First-principles data

Calculations on NaInW2O8 (P2) with LDA yield a unit cell volume of 141.7 Å³ and a number of formula units Z of 1.